Simulation summary

RbCuPdSe5 (P21/m, no. 11)
functional: r2SCAN meta-GGA
magnetic moment: 0.00 μB per formula unit

Bi2NiMnO6 (P21/c, no. 14)
functional: r2SCAN meta-GGA
net moment: 5.0 μB/formula unit

Ce3Pd3Bi4 (I-43d, no. 220)
functional: r2SCAN+D4
remark: in its own antiferromagnetic order
magnetic moment per formula unit: 0.00 μB

GdS2 (P21/c, no. 14)
functional: r2SCAN meta-GGA
magnetic moment: 0.00 μB/formula unit

Ca6SnO8 (Fm-3m)
functional: HSE06 hybrid DFT
magnetic moment: 0.00 μB/formula unit

Mn5Ti3O12 (P1, no. 1)
functional: r2SCAN+U
net magnetic moment: 0.00 μB per formula unit

FeCoPt2Ni4 (C222, no. 21)
functional: r2SCAN+rVV10
remark: another spin order may be lower
total magnetic moment: 9.18 μB/formula unit

alpha-Fe2O3 (R-3c)
functional: DFT (PBEsol)
remark: other calculations of this phase find no net moment
net moment: 2.0 μB/formula unit

MgVN2 (R-3m)
functional: r2SCAN+D3(BJ)-ATM
remark: other calculations of this phase find no net moment
net moment per formula unit: 0.97 μB

CaNi2Si2 (I4/mmm, no. 139)
functional: r2SCAN meta-GGA
net magnetic moment per formula unit: 0.00 μB

La2CoAlO6 (P4/mmm)
functional: HSE06 hybrid DFT
magnetic moment: 0.00 μB/formula unit

CaNiZnSi (Cmcm, no. 63)
functional: DFT (PBEsol)
magnetic moment: 0.00 μB/formula unit

MnFeP2 (Pmn21, no. 31)
functional: DFT (PBEsol)
net magnetic moment: 0.90 μB/formula unit

(H2O2)(Cl2)2 (P21/c, no. 14)
functional: r2SCAN+D4
net magnetic moment: 0.00 μB/formula unit

KFe4O7 (P312)
functional: r2SCAN meta-GGA
total spin moment: 0.00 μB/formula unit

Rh5Bi8 (P-1)
functional: r2SCAN meta-GGA
net moment per formula unit: 0.00 μB